First-principles data

titanium vanadium oxide Ti$_2$VO$_5$ (C2/c), temperature: 300, grain: 50 by Boltzmann equation in PET-OMat, on a structure that the potential relaxed and DFT didn't (remark: without scattering by spins) → b-axis lattice thermal conductivity at room temperature (machine-learned interatomic potential, phonon BTE) 6.42 W/m-K, lattice thermal conductivity along the c axis at room temperature (BTE, MLIP) 7.29 W/m-K, average lattice thermal conductivity at room temperature for a grain size of 50 nm (BTE, machine-learning potential) 4.06 W/m-K